First-principles data

r²SCAN with HSE06 band edges gives a Mg-on-Lu substitution (MgLu) in M'-LuTaO₄ (remark: further charges may be stable) an E_ZPL (electron capture, initial charge 0) of 4.87 eV, a relaxation energy for electron capture in charge state 0 of 1.44 eV, an average phonon energy for electron capture in charge state 0 of 56 meV, a Huang–Rhys factor (lower bound) for electron capture in the 0 charge state of 25.9, a classical activation energy for non-radiative electron capture by a centre of charge 0 of 2.04 eV and a vertical emission energy for radiative electron capture by the 0 state of 3.43 eV.

r²SCAN with HSE06 band edges gives a missing Mg atom (VMg) in Mg₂OSe in #59 (site 2a: 0.25 0.25 0.17) (remark: further charges may be stable) an E_ZPL (electron capture, initial charge -1) of 2.77 eV.

r²SCAN with HSE06 band edges predicts that a Cu-on-Mg substitution (CuMg) in LiMg₂RuH₇ in #194 (remark: further charges may be stable) has an E_ZPL (electron capture, initial charge +3) of 3.28 eV, a relaxation energy for electron capture in charge state +3 of 1.48 eV, an average phonon energy for electron capture in charge state +3 of 64 meV, a classical activation energy for non-radiative electron capture by a centre of charge +3 of 0.55 eV, a vertical emission energy for radiative electron capture by the +3 state of 1.80 eV and an emission FWHM at 300 K for electron capture in charge state +3 of 0.79 eV.

r²SCAN with HSE06 band edges gives a N-on-O substitution (NO) in Ag₂SO₃ in #14 (reduced coordinates (0.16, 0.62, 0.13), position 4e) an E_ZPL (electron capture, initial charge 0) of 2.36 eV, a relaxation energy for electron capture in charge state 0 of 0.34 eV, an average phonon energy for electron capture in charge state 0 of 61 meV, a Huang–Rhys factor (lower bound) for electron capture in the 0 charge state of 5.6, a classical activation energy for non-radiative electron capture by a centre of charge 0 of 3.04 eV and a vertical emission energy for radiative electron capture by the 0 state of 2.02 eV.

r²SCAN with HSE06 band edges predicts that a F-on-O substitution (FO) in MgHf₂O₅ in #63 (8f lattice site located at 0, 0.05, 0.11) has a ZPL (h⁺ capture at q = 0) of 5.46 eV, a relaxation energy for hole capture in charge state 0 of 1.17 eV, a mean phonon energy Eph for capture of a hole by the 0 charge state of 71 meV, a lower bound on the Huang–Rhys factor S for hole capture in charge state 0 of 16.4, a classical barrier ΔEb for non-radiative hole capture in the 0 charge state of 3.92 eV and an Eem (radiative h⁺ capture, initial charge 0) of 4.29 eV.

r²SCAN with HSE06 band edges gives a Sr-on-Cs substitution (SrCs) in beta-Cs₂I₄O₁₁ (reduced coordinates (0.37, 0.25, 0.43), position 4e) a ZPL (h⁺ capture at q = -1) of 2.21 eV, a relaxation energy for hole capture in charge state -1 of 1.14 eV, an Eem (radiative h⁺ capture, initial charge -1) of 1.07 eV and an emission linewidth at 300 K for hole capture by the -1 charge state of 0.62 eV.

r²SCAN with HSE06 band edges predicts that a Mg-on-La substitution (MgLa) in La₂Zr₂O₇ in #12 has an E_ZPL (electron capture, initial charge 0) of 4.38 eV, a relaxation energy for electron capture in charge state 0 of 1.36 eV, an average phonon energy for electron capture in charge state 0 of 53 meV, a Huang–Rhys factor (lower bound) for electron capture in the 0 charge state of 25.7, a classical activation energy for non-radiative electron capture by a centre of charge 0 of 1.69 eV and a vertical emission energy for radiative electron capture by the 0 state of 3.03 eV.

r²SCAN with HSE06 band edges predicts that a missing P atom (VP) in Be₂Si₂As₃P in #5 has a ZPL (h⁺ capture at q = 0) of 0.95 eV, a relaxation energy for hole capture in charge state 0 of 0.14 eV, a mean phonon energy Eph for capture of a hole by the 0 charge state of 33 meV, a lower bound on the Huang–Rhys factor S for hole capture in charge state 0 of 4.3, a classical barrier ΔEb for non-radiative hole capture in the 0 charge state of 1.11 eV and an Eem (radiative h⁺ capture, initial charge 0) of 0.80 eV.

r²SCAN with HSE06 band edges predicts that a missing S atom (VS) in Sr₂P₂S₆ in #14 (reduced coordinates (0.36, 0.5, 0.26), position 4e) (remark: further charges may be stable) has an E_ZPL (electron capture, initial charge +1) of 3.47 eV, a relaxation energy for electron capture in charge state +1 of 0.83 eV, an average phonon energy for electron capture in charge state +1 of 40 meV, a Huang–Rhys factor (lower bound) for electron capture in the +1 charge state of 20.6, a classical activation energy for non-radiative electron capture by a centre of charge +1 of 2.10 eV and a vertical emission energy for radiative electron capture by the +1 state of 2.64 eV.

DD-RSH-CAM predicts that a Sb-on-Nb substitution (SbNb) in ferroelectric LiNbO₃ has an E_ZPL (electron capture, initial charge +1) of 4.43 eV, a relaxation energy for electron capture in charge state +1 of 1.63 eV, an average phonon energy for electron capture in charge state +1 of 58 meV, a Huang–Rhys factor (lower bound) for electron capture in the +1 charge state of 28.2, a classical activation energy for non-radiative electron capture by a centre of charge +1 of 1.20 eV and a vertical emission energy for radiative electron capture by the +1 state of 2.80 eV.

r²SCAN with HSE06 band edges gives a Mo-on-As substitution (MoAs) in SrAgAsO₄ in #63 (remark: further charges may be stable) a ZPL (h⁺ capture at q = 0) of 2.60 eV, a relaxation energy for hole capture in charge state 0 of 0.82 eV, a mean phonon energy Eph for capture of a hole by the 0 charge state of 75 meV, a lower bound on the Huang–Rhys factor S for hole capture in charge state 0 of 11.0, a classical barrier ΔEb for non-radiative hole capture in the 0 charge state of 0.96 eV and an Eem (radiative h⁺ capture, initial charge 0) of 1.78 eV.

DD-RSH-CAM predicts that F on Te's site in 2H-MoTe2 in P63/mmc has an E_ZPL (electron capture, initial charge +1) of 0.74 eV, a relaxation energy for electron capture in charge state +1 of 0.28 eV, an average phonon energy for electron capture in charge state +1 of 12 meV, a Huang–Rhys factor (lower bound) for electron capture in the +1 charge state of 22.4, a classical activation energy for non-radiative electron capture by a centre of charge +1 of 0.19 eV and a vertical emission energy for radiative electron capture by the +1 state of 0.46 eV.

r²SCAN with HSE06 band edges gives a Mg-on-Al substitution (MgAl) in monoclinic SrAl₂O₄ (site 2a: 0.29 0.66 0.81) an E_ZPL (electron capture, initial charge 0) of 4.56 eV, a relaxation energy for electron capture in charge state 0 of 1.10 eV, an average phonon energy for electron capture in charge state 0 of 61 meV, a Huang–Rhys factor (lower bound) for electron capture in the 0 charge state of 17.9, a classical activation energy for non-radiative electron capture by a centre of charge 0 of 2.74 eV and a vertical emission energy for radiative electron capture by the 0 state of 3.46 eV.

r²SCAN with HSE06 band edges gives a missing O atom (VO) in parawollastonite (CaSiO₃) (reduced coordinates (0.24, 0.63, 0.01), position 4e) a ZPL (h⁺ capture at q = -1) of 6.50 eV, a relaxation energy for hole capture in charge state -1 of 1.04 eV, a mean phonon energy Eph for capture of a hole by the -1 charge state of 69 meV, a lower bound on the Huang–Rhys factor S for hole capture in charge state -1 of 15.0, a classical barrier ΔEb for non-radiative hole capture in the -1 charge state of 7.19 eV and an Eem (radiative h⁺ capture, initial charge -1) of 5.46 eV.

r²SCAN with HSE06 band edges gives a Mg antisite on the Sr site (MgSr) in SrMg₃TiN₄ in #88 a ZPL (h⁺ capture at q = -1) of 3.31 eV, a relaxation energy for hole capture in charge state -1 of 0.69 eV, a mean phonon energy Eph for capture of a hole by the -1 charge state of 64 meV, a classical barrier ΔEb for non-radiative hole capture in the -1 charge state of 2.47 eV, an Eem (radiative h⁺ capture, initial charge -1) of 2.62 eV and an emission linewidth at 300 K for hole capture by the -1 charge state of 0.54 eV.

r²SCAN with HSE06 band edges gives a P-on-O substitution (PO) in alpha-Al₂O₃ (remark: further charges may be stable) a ZPL (h⁺ capture at q = -1) of 4.61 eV, a relaxation energy for hole capture in charge state -1 of 1.19 eV, a mean phonon energy Eph for capture of a hole by the -1 charge state of 86 meV, a lower bound on the Huang–Rhys factor S for hole capture in charge state -1 of 13.8, a classical barrier ΔEb for non-radiative hole capture in the -1 charge state of 2.47 eV and an Eem (radiative h⁺ capture, initial charge -1) of 3.42 eV.

r²SCAN with HSE06 band edges gives a missing Zn atom (VZn) in Zn₃Mo₂O₉ in #11 (reduced coordinates (0.1, 0.25, 0.76), position 2e) an E_ZPL (electron capture, initial charge -1) of 2.75 eV, a relaxation energy for electron capture in charge state -1 of 0.75 eV, an average phonon energy for electron capture in charge state -1 of 57 meV, a Huang–Rhys factor (lower bound) for electron capture in the -1 charge state of 13.3, a classical activation energy for non-radiative electron capture by a centre of charge -1 of 1.32 eV and a vertical emission energy for radiative electron capture by the -1 state of 1.99 eV.

r²SCAN with HSE06 band edges gives interstitial In in RbIn5S8 in C2/m (remark: further charges may be stable) a ZPL (h⁺ capture at q = +1) of 1.67 eV, a relaxation energy for hole capture in charge state +1 of 0.47 eV, a mean phonon energy Eph for capture of a hole by the +1 charge state of 28 meV, a lower bound on the Huang–Rhys factor S for hole capture in charge state +1 of 16.5, a classical barrier ΔEb for non-radiative hole capture in the +1 charge state of 0.76 eV and an Eem (radiative h⁺ capture, initial charge +1) of 1.20 eV.

r²SCAN with HSE06 band edges gives a Pm-on-Li substitution (PmLi) in LiTiF₅ in #15 (remark: further charges may be stable) a ZPL (h⁺ capture at q = +1) of 5.10 eV, a relaxation energy for hole capture in charge state +1 of 0.78 eV, a mean phonon energy Eph for capture of a hole by the +1 charge state of 71 meV, a lower bound on the Huang–Rhys factor S for hole capture in charge state +1 of 11.0, a classical barrier ΔEb for non-radiative hole capture in the +1 charge state of 5.96 eV and an Eem (radiative h⁺ capture, initial charge +1) of 4.32 eV.

r²SCAN with HSE06 band edges predicts that an Al-on-Ge substitution (AlGe) in Ba₂GeO₄ in #14 (remark: further charges may be stable) has an E_ZPL (electron capture, initial charge 0) of 4.43 eV, a relaxation energy for electron capture in charge state 0 of 1.05 eV, an average phonon energy for electron capture in charge state 0 of 46 meV, a Huang–Rhys factor (lower bound) for electron capture in the 0 charge state of 22.8, a classical activation energy for non-radiative electron capture by a centre of charge 0 of 2.72 eV and a vertical emission energy for radiative electron capture by the 0 state of 3.38 eV.

r²SCAN with HSE06 band edges predicts that interstitial O in AgTaO3 in R-3c has an E_ZPL (electron capture, initial charge -1) of 1.75 eV, a relaxation energy for electron capture in charge state -1 of 0.61 eV, a vertical emission energy for radiative electron capture by the -1 state of 1.14 eV and an emission FWHM at 300 K for electron capture in charge state -1 of 0.47 eV.

r²SCAN+rVV10 with HSE06 band edges predicts that As on S's site in AgBiP2S6 in P-1 (site 2i at 0.32 0.3 0.03) has an E_ZPL (electron capture, initial charge +1) of 1.01 eV.

r²SCAN with HSE06 band edges gives a Ni-on-Ca substitution (NiCa) in CaAg₂O₄ in #88 an E_ZPL (electron capture, initial charge +1) of 1.38 eV, a relaxation energy for electron capture in charge state +1 of 0.38 eV, an average phonon energy for electron capture in charge state +1 of 42 meV, a Huang–Rhys factor (lower bound) for electron capture in the +1 charge state of 9.2, a classical activation energy for non-radiative electron capture by a centre of charge +1 of 0.66 eV and a vertical emission energy for radiative electron capture by the +1 state of 1.00 eV.

r²SCAN with HSE06 band edges gives a Be-on-B substitution (BeB) in ZnTi(BO₃)₂ in #14 an E_ZPL (electron capture, initial charge 0) of 3.35 eV, a relaxation energy for electron capture in charge state 0 of 1.27 eV, an average phonon energy for electron capture in charge state 0 of 69 meV, a Huang–Rhys factor (lower bound) for electron capture in the 0 charge state of 18.4, a classical activation energy for non-radiative electron capture by a centre of charge 0 of 0.85 eV and a vertical emission energy for radiative electron capture by the 0 state of 2.08 eV.